- Ag5Mg2Ca4 in #72: DFT (r2SCAN) mean Bader charge (Ca) 1.33 e, mean Bader charge (Mg) 1.33 e, mean Bader charge (Ag) -1.59 e
- W4Li2O8I3Br7 in #2: r2SCAN+rVV10 shear modulus 17 GPa, Young's modulus 44 GPa
- CuC3NH4I in #2, Si replacing N: r2SCAN+rVV10 with HSE06 band edges zero phonon line (hole capture at charge -1) 1.19 eV, relaxation energy (hole capture at charge -1) 0.21 eV, emission peak if radiative (hole capture at charge -1) 0.97 eV
- InLiKBr3 in #11: r2SCAN+rVV10 energy above hull 47 meV/atom, cohesive energy 3.04 eV/atom, density 3.34 g/cm³
- SnUCl6 in #163: r2SCAN+U shifted to the HSE06 gap onset of direct absorption at 1 per μm 2.84 eV, calculated onset above band gap 0.23 eV, onset of direct absorption at 10 per μm 3.59 eV, direct absorption at 589 nm 0.00 per μm, efficiency of an ideal solar cell 0.5 μm thick by direct absorption 5.5 %
- GaPSe4 in #15: r2SCAN+rVV10 shifted to the HSE06 gap refractive index at long wavelengths 2.43, electronic permittivity 5.90, refractive index at 589 nm 2.61, birefringence at long wavelengths 0.306, birefringence at 589 nm 0.333, onset of direct absorption at 1 per μm 2.56 eV
- CdH10C8O12 in P-1: r2SCAN+rVV10 electron mass within layers 3.4 m_e, electron density of states mass 7.2 m_e, effective density of conduction states at 300 K 4.8e+20 per cm³, distance to the next conduction band 0.37 eV, hole mass 2.1 m_e, hole mass within layers 1.4 m_e
- KNO3 phase IV in Pnma, holes: r2SCAN with spin–orbit coupling (remark: The holes are so heavy that they may hop rather than move in bands, which the calculation assumes) Seebeck coefficient at 600 K (doping 1e+18 per cm³) 853 μV/K, Seebeck coefficient at 600 K (doping 1e+19 per cm³) 655 μV/K, Seebeck coefficient at 600 K (doping 1e+20 per cm³) 456 μV/K, Seebeck coefficient at 600 K (doping 1e+21 per cm³) 257 μV/K